Calculated properties

- Fe3TaSe5 (P21/m, monoclinic): r²SCAN+rVV10 volume of the conventional unit cell (36 atoms) 766.4 Å³
- Sr3CrMn2O9 (R3m, rhombohedral): PBE+U volume of the conventional unit cell (hexagonal axes, Z = 3) 561.1 Å³
- Cs2PbGeI2Br4 (I4/mmm, tetragonal): DFT-PBEsol volume of the conventional unit cell 779.0 Å³, number of atoms in the cell 20, volume per atom 38.95 Å³
- hcp Ni: HSE12 volume of the conventional unit cell 24.19 Å³, number of atoms in the cell 2, volume per atom 12.10 Å³